PET-OMat-S (machine-learned potential) gives CuGaSiSe₄ (Aem2) a volume of the conventional unit cell of 676.0 Å³ and a number of formula units Z of 4.